Simulation summary

Task: estimate the Boltzmann equation in r2SCAN+U result for Cu<sub>2</sub>Ti<sub>3</sub>O<sub>8</sub> in C2/m.
Answer: κ<sub>C</sub>/(κ<sub>P</sub> + κ<sub>C</sub>) at T = 300 K (r2SCAN+U phonon BTE) 18.85 % and mean phonon Γ/ω at 300 K (r2SCAN+U BTE) 5.34 %

Q: What does Boltzmann equation in r2SCAN+U+rVV10 give for Cu<sub>2</sub>CoTeO<sub>6</sub> in I2<sub>1</sub>2<sub>1</sub>2<sub>1</sub>?
A: The κ<sub>C</sub>/(κ<sub>P</sub> + κ<sub>C</sub>) at T = 300 K (r2SCAN+U phonon BTE) is 35.00 % and the mean phonon Γ/ω at 300 K (r2SCAN+U BTE) is 4.20 %.